## CuPd₂O₅ (C2/c)
DFT (r2SCAN) results
effective electron mass at 2° to the [101̄] direction: 1.4 mₑ
electron effective mass m_e* along the b direction: 1.4 mₑ
effective electron mass at 23° to the [101] direction: 2.0 mₑ

## Na₂BeSiSe₄ (I4̄)
DFT (r2SCAN) results
electron effective mass in the ab plane: 0.58 mₑ
electron mass parallel to the c-axis: 0.49 mₑ

## MnSnO₄ (Cmmm)
r2SCAN+U results
electron effective mass along [100]: 0.37 mₑ
electron effective mass m_e* along the b direction: 0.71 mₑ
electron mass parallel to the c-axis: 0.72 mₑ

## LaAcCuO₄ (I4mm)
DFT (r2SCAN) results
electron effective mass in the ab plane: 1.1 mₑ